## tetragonal Mg2GeSiN4 in I-4
PBEsol results
unit cell volume: 178.7 Å³
number of formula units Z: 2
volume per atom: 11.17 Å³

## RbNaO in P4/nmm
r2SCAN+rVV10 results
unit cell volume: 104.5 Å³
number of atoms in the cell: 6

## cubic MnPo in F-43m
r2SCAN+rVV10 results
unit cell volume (8 atoms): 271.2 Å³
volume per atom: 33.90 Å³

## orthorhombic YPt4In in Cmmm
r2SCAN results
unit cell volume (Z = 2): 226.3 Å³
volume per atom: 18.86 Å³

## orthorhombic AlZr3Si2Se3 in Pmmn
r2SCAN results
unit cell volume (Z = 2): 341.1 Å³

## orthorhombic ZnBeTe2 in Pna21
r2SCAN results
unit cell volume: 406.9 Å³
number of formula units Z: 4

## LiCa2Mg12Ni4AlO20 in Cm
r2SCAN+U+rVV10 results
unit cell volume: 757.6 Å³
number of atoms in the cell: 80

## tetragonal CaB2C2 in I4/mcm
AM05 results
unit cell volume (Z = 4): 211.0 Å³
volume per atom: 10.55 Å³

## orthorhombic BaTeI in Immm
PBEsol results
unit cell volume (12 atoms): 501.2 Å³

## PbSn5Se6 in C2/m
rev-vdW-DF2 results
unit cell volume: 660.7 Å³
number of formula units Z: 2

## tetragonal Ni2WSe4 in I-42m
r2SCAN+rVV10 results
unit cell volume (Z = 2): 316.1 Å³
volume per atom: 22.58 Å³

## tetragonal Ti4Ga5Al in P4/m
r2SCAN results
unit cell volume (10 atoms): 154.3 Å³

## orthorhombic La2Cu2Al5Ga in Amm2
PBEsol results
unit cell volume: 380.6 Å³
number of formula units Z: 2

## tetragonal Rh2InGa in P4/mmm
r2SCAN results
unit cell volume: 59.96 Å³
number of formula units Z: 1

## CaCu5-type LaNi5
r2SCAN results
unit cell volume: 83.88 Å³
number of formula units Z: 1

## MgTiO3 perovskite in Pnma
PBEsol results
unit cell volume (20 atoms): 195.9 Å³
volume per atom: 9.797 Å³

## monoclinic Pt2PdNiSi4 in Pm
r2SCAN results
unit cell volume (Z = 1): 114.0 Å³
volume per atom: 14.25 Å³

## MgRuCo2C in P4/mmm
PBEsol results
unit cell volume: 56.62 Å³
number of atoms in the cell: 5

## monoclinic RbBiF4 in P21
rev-vdW-DF2 results
unit cell volume (12 atoms): 253.2 Å³

## tetragonal Cu2ZnSnSe4 in P4mm
rev-vdW-DF2 results
unit cell volume: 187.4 Å³
number of atoms in the cell: 8

## hexagonal ZrPtAl in P-62m
PBEsol results
unit cell volume: 157.1 Å³
number of formula units Z: 3

## CaRhGeH in P4/nmm
r2SCAN results
unit cell volume (8 atoms): 129.2 Å³

## trigonal HfCu2As2 in P-3m1
r2SCAN+rVV10 results
unit cell volume: 83.35 Å³
number of formula units Z: 1

## ErPd3S4 in Pm-3n
r2SCAN results
unit cell volume: 294.2 Å³
number of formula units Z: 2